First-principles data

With r2SCAN meta-GGA, we obtain for monoclinic calcium metavanadate (CaV₂O₆) (C2/m, monoclinic) a Cv (T = 50 K) of 23.4 J/(mol K), a Cv (T = 100 K) of 66.6 J/(mol K), a Cv (T = 200 K) of 129.6 J/(mol K), a Cv (T = 298 K) of 163.8 J/(mol K), a Cv (T = 600 K) of 203.4 J/(mol K) and a Cv (T = 1000 K) of 216.0 J/(mol K). In experiments on it, the heat capacity is 166.8 J/(mol K) (single crystal, 298 K).
Calculations on a sheet of monoclinic Hf₂Te₆V (C2/m, monoclinic) (1 ML) with PBEsol+DMFT yield a Sommerfeld parameter γ of 66.231 mJ/(mol K²).
With r2SCAN meta-GGA, we obtain for Ti2Pt9Zn (P4/mmm) a ΔE_hull of 0.0 meV atom⁻¹, an E_coh per atom of 5.95 eV/atom, an electronic density of states at the Fermi level N(EF) of 0.54 per eV per atom, a γ_band of 15.4 mJ/(mol K²), a ρ of 17.76 g/cm^3 and a formation enthalpy with spin-orbit coupling of -0.763 eV/atom.
Calculations on triclinic AgCrO₈P₂ (P1̄, triclinic) with r²SCAN+U yield a phonon entropy at 50 K of 14 J/(mol K), a phonon entropy at 100 K of 49 J/(mol K), a phonon entropy at 200 K of 127 J/(mol K), a phonon entropy at 298 K of 198 J/(mol K), a phonon entropy at 600 K of 360 J/(mol K) and a phonon entropy at 1000 K of 500 J/(mol K).
Calculations on pure Cu₉In₄ with r2SCAN meta-GGA yield a relative volume change upon formation from the pure elements of -9.65 %, a formation enthalpy of -28.5 kJ/mol and an energy above the convex hull of competing phases of 18 kJ/mol.
With PBEsol+DMFT, we obtain for hexagonal InRh₃ (P6₃/mmc, hexagonal) a Sommerfeld parameter γ of 6.548 mJ/(mol K²).
With r2SCAN meta-GGA, we obtain for Fe-alloyed CoSn (Fe site fraction 4/12 on the Co sublattice) (remark: it fails the test of stability) a relative volume change upon formation from the pure elements of -9.38 %, a formation enthalpy of -0.0194 eV/atom and an energy above the convex hull of competing phases of 0.0625 eV/atom.
Calculations on RuCuAl2 (Fm-3m) with DFT-LDA yield a lowest zone-centre optic mode frequency (negative when imaginary) of 158.2 cm⁻¹, an average linear CTE at 300 K of 10.95 ppm/°C, an average Grüneisen parameter at 300 K of 2.068, an isobaric heat capacity Cp at T = 300 K of 92.84 J/(mol K) and an entropy at 298.15 K of 112.32 J/(mol K).
Calculations on Sr2Cu3AuGa4 (P-4m2) with r2SCAN meta-GGA yield a ΔE_hull of 65 meV atom⁻¹, an E_coh per atom of 3.39 eV/atom, an electronic density of states at the Fermi level N(EF) of 0.43 per eV per atom, a γ_band of 10.2 mJ/(mol K²), a ρ of 7.22 g/cm^3 and a formation enthalpy with spin-orbit coupling of -0.389 eV/atom.
With PBEsol+DMFT, we obtain for the (100) surface of BaRuIrAs2 (I-4m2) (8.2 Å film) a Sommerfeld parameter γ of 9.350 mJ/(mol K²).
Calculations on (CaO)₀.₃(Al₂O₃)₀.₁(SiO₂)₀.₆ glass with r²SCAN+rVV10 (remark: a learned potential made the glass) yield a S_vib at T = 300 K of 1.90 k_B per atom and a zero-point vibrational energy of 92.0 meV atom⁻¹.
Calculations on orthorhombic CuTi₂ (Cmcm, orthorhombic) with r2SCAN meta-GGA yield a ΔE_hull of 65 meV atom⁻¹, an E_coh per atom of 4.47 eV/atom, an electronic density of states at the Fermi level N(EF) of 0.97 per eV per atom, a γ_band of 6.87 mJ/(mol K²) and a ρ of 5.81 g/cm^3.
Calculations on YMg3Pt4Sb4 (P-43m) with r2SCAN meta-GGA yield an average linear CTE at 300 K of 11.35 ppm/°C, an average Grüneisen parameter at 300 K of 1.931, an isobaric heat capacity Cp at T = 300 K of 294.4 J/(mol K) and an entropy at 298.15 K of 450.5 J/(mol K).
Calculations on glassy Fe₇₄B₂₆ with r2SCAN meta-GGA (remark: a learned potential made the glass) yield a S_vib at T = 300 K of 2.80 k_B per atom and a zero-point vibrational energy of 53.8 meV atom⁻¹.
With r2SCAN meta-GGA, we obtain for tetragonal Cu₄MnS₄ (I4̄2m, tetragonal) a ΔE_hull of 16 meV atom⁻¹, an E_coh per atom of 3.85 eV/atom, an electronic density of states at the Fermi level N(EF) of 0.37 per eV per atom, a γ_band of 7.92 mJ/(mol K²) and a ρ of 4.79 g/cm^3.
With r²SCAN+rVV10, we obtain for HfO₂-Al₂O₃-SiO₂-Y₂O₃ glass (molar ratio 40.8:19.7:27.6:11.8) (remark: a learned potential made the glass) a S_vib at T = 300 K of 2.08 k_B per atom and a zero-point vibrational energy of 81.1 meV atom⁻¹.